Crystal  Symmetry  Theory  Remark  Magnetic moment [μB/formula unit]
orthorhombic Hf2TaFe  No. 69  DFT-PBEsol  doubtful: it relaxed to a cell whose proportions differ from the given one's by over 8%; another spin order may be lower  0.56
monoclinic In2ThBr6  No. 15  r2SCAN+rVV10  -  0.00
tetragonal CsSbAs  No. 82  r2SCAN+rVV10  -  0.00
trigonal Pt2ScTe6  No. 164  rev-vdW-DF2  -  0.00